| compound | space group | method | result |
|---|---|---|---|
| rhombohedral Yb4Ra3O9 | R32, No. 155 | DFT-r2SCAN | mean Bader atomic volume of radium 28.0 Å3; mean Bader atomic volume of ytterbium 12.4 Å3; mean Bader atomic volume of oxygen 15.0 Å3 |
| LiMnBO3 | P-6 | r2SCAN+U | mean Bader atomic volume of lithium 3.0 Å3; mean Bader atomic volume of manganese 11.0 Å3; mean Bader atomic volume of boron 1.6 Å3; mean Bader atomic volume of oxygen 14.9 Å3 |
| orthorhombic mercury(II) sulfide (HgS) | Pmmn, No. 59 | r2SCAN+rVV10 | mean Bader atomic volume of mercury 24.4 Å3; mean Bader atomic volume of sulfur 25.9 Å3 |
| triclinic C15H9F9Sn | P-1, No. 2 | r2SCAN+rVV10 | mean Bader atomic volume of tin 17.9 Å3; mean Bader atomic volume of carbon 9.7 Å3; mean Bader atomic volume of hydrogen 6.7 Å3; mean Bader atomic volume of fluorine 15.3 Å3 |